Simulation summary

Task: estimate the MACE-MPA-0 (machine-learned potential) result for PbPtAsO6 (space group P312).
Answer: unit-cell volume 124.8 Å³ and number of formula units Z 1

Q: What does r²SCAN+rVV10 give for Th2Pd (space group I4/mcm)?
A: The unit-cell volume (12 atoms) is 314.4 Å³.

Q: What does SCAN+rVV10 give for Pt2Au (space group I4/mmm)?
A: The unit-cell volume is 92.63 Å³ and the number of atoms in the cell is 6.

Task: estimate the PET-OMat-S (machine-learned potential) result for PtPd7Ge4Si4 (space group Pm).
Answer: unit-cell volume 254.4 Å³, number of atoms in the cell 16 and volume per atom 15.90 Å³

Q: What does DFT (PBEsol) give for Ga2AlAsTe2S (space group Cm)?
A: The unit-cell volume is 370.7 Å³ and the number of atoms in the cell is 14.

Task: estimate the MACE-MPA-0 (machine-learned potential) result for AlGa2Mn3 (space group P2/m) (remark: doubtful: it relaxed to a cell whose proportions differ from the given one's by over 8%).
Answer: unit-cell volume 81.63 Å³ and number of atoms in the cell 6

Q: What does DFT (r2SCAN) give for NbTa5N6 (space group Imm2)?
A: The unit-cell volume (Z = 2) is 272.7 Å³.

Task: estimate the r²SCAN+rVV10 result for RaCeS3 (space group Pnma).
Answer: unit-cell volume 582.2 Å³ and number of atoms in the cell 20

Q: What does CHGNet 0.3.0 (machine-learned potential) give for TiO2-B?
A: The unit-cell volume (24 atoms) is 293.8 Å³.

Task: estimate the DFT (r2SCAN) result for Sn2Ni2CaO7 (space group I4/mmm) (remark: not the ground state).
Answer: unit-cell volume 281.8 Å³, number of formula units Z 2 and volume per atom 11.74 Å³

Q: What does DFT (r2SCAN) give for La10NiSi5 (space group Fmm2)?
A: The unit-cell volume is 1802 Å³, the number of atoms in the cell is 64 and the volume per atom is 28.16 Å³.

Q: What does r²SCAN+D3(BJ) give for In3BP3Sb (space group Amm2)?
A: The unit-cell volume is 374.6 Å³ and the number of atoms in the cell is 16.

Q: What does r²SCAN+rVV10 give for rutile HfO2?
A: The unit-cell volume is 74.88 Å³ and the number of formula units Z is 2.

Q: What does RPBE give for MgEu9B20O41S2 (space group P6_3/m) (remark: it relaxed far from the starting structure)?
A: The unit-cell volume is 1578 Å³, the number of atoms in the cell is 146 and the volume per atom is 10.81 Å³.

Task: estimate the hybrid DFT (HSE06) result for Nb2Pd (space group P4/nmm).
Answer: unit-cell volume (Z = 2) 101.0 Å³ and volume per atom 16.84 Å³

Task: estimate the PET-OMAD-S (machine-learned potential) result for Lu2CaO4 (space group Cmcm).
Answer: unit-cell volume (Z = 4) 367.5 Å³